crystal & space group & system & theory & phonon frequency at which cumulative κ$_{lat}$ reaches 50% of the total [cm^-1] & phonon frequency at which cumulative κ$_{lat}$ reaches 90% of the total [cm^-1] \\
\hline
BaYCuCoO5 & P4mm & at 600 K & r2SCAN+U & 69 & 371 \\
CdMgSi$_{2}$P$_{4}$ & I$\bar{4}$, No. 82 & for T = 300 K & r²SCAN & 41 & 157 \\
IrPTe & Pbca, No. 61 & for T = 300 K & r²SCAN & 79 & 124 \\
Y$_{2}$GeO$_{7}$C & P$\bar{1}$, No. 2 & for T = 600 K & r²SCAN & 64 & 236 \\